[r2SCAN] Fe7SnAl4 (P-3m1): cell volume V (12 atoms) = 157.7 Å³, volume per atom = 13.14 Å³
[PET-OMAD-S (machine-learned potential)] In₂GaAlP₄ (Amm2, #38): cell volume V = 363.5 Å³, number of atoms in the cell = 16
[r2SCAN+U] CaBi₂O₄ (R3̄m, #166): cell volume V (hexagonal axes) = 393.5 Å³, number of atoms in the cell = 21
[r2SCAN] CaMn3Si2 (P6/mmm): cell volume V = 98.40 Å³, number of formula units Z = 1
[r2SCAN] Sc₂ZrO (P6₃/mmc, #194): cell volume V = 139.3 Å³, number of atoms in the cell = 8
[GFN1-xTB (tight binding)] Ti2Pt3S5Se5 (P3m1) (remark: doubtful: it relaxed to a cell whose proportions differ from the given one's by over 8%): cell volume V = 263.9 Å³, number of formula units Z = 1
[PBEsol] Ti₄RhPd (P4/mmm, #123): cell volume V (Z = 1) = 91.18 Å³
[PBE0] LiBa₄Ga₅Se₁₂ (P4̄2₁c, #114): cell volume V = 1235 Å³, number of atoms in the cell = 44, volume per atom = 28.07 Å³
[HSE06+D3] Te₂BrCl (C2/m, #12): cell volume V = 487.8 Å³, number of formula units Z = 4, volume per atom = 30.49 Å³
[PBEsol] CdPbTe₂ (P3m1, #156): cell volume V (4 atoms) = 156.6 Å³
[revTPSS] Pb2Rh (I4/mcm): cell volume V (Z = 4) = 256.9 Å³, volume per atom = 21.41 Å³
[PBEsol] Co₃Au₃Sn₂ (R3̄m, #166): cell volume V (hexagonal axes) = 393.1 Å³, number of atoms in the cell = 24
[r2SCAN] MoNi₂Si₃ (R3m, #160): cell volume V (hexagonal axes, 18 atoms) = 245.0 Å³
[r2SCAN+SOC] Zr₂Cu₃ (P4/nmm, #129): cell volume V (10 atoms) = 160.9 Å³, volume per atom = 16.09 Å³
[PET-OMat-S (machine-learned potential)] In₂Ga₂N₃Sb (R3m, #160): cell volume V (hexagonal axes) = 424.8 Å³, number of formula units Z = 3
[LDA] wurtzite AlAs (P63mc): cell volume V (Z = 2) = 89.27 Å³, volume per atom = 22.32 Å³
[r2SCAN] Sr₂IrAuN (P4/mmm, #123): cell volume V (5 atoms) = 110.3 Å³
[PBEsol] La₃Re₃O₁₁ (Pn3̄, #201): cell volume V = 826.9 Å³, number of formula units Z = 4, volume per atom = 12.16 Å³
[r2SCAN] Sc4Rh2In5 (P2/m): cell volume V = 232.1 Å³, number of formula units Z = 1, volume per atom = 21.10 Å³
[PBEsol] LaAg₂Al₂ (P4/nmm, #129): cell volume V = 207.4 Å³, number of atoms in the cell = 10, volume per atom = 20.74 Å³
[PBEsol] Pd4Cd4Bi (C2/m): cell volume V (Z = 2) = 321.2 Å³, volume per atom = 17.85 Å³
[PBEsol] ScNi₂Zn (P4/mmm, #123): cell volume V = 53.21 Å³, number of atoms in the cell = 4
[HSE12] CaLaCu (Cmcm, #63): cell volume V = 380.3 Å³, number of formula units Z = 4
[r2SCAN] HoBiCd2O6 (R3): cell volume V (hexagonal axes, 30 atoms) = 414.9 Å³, volume per atom = 13.83 Å³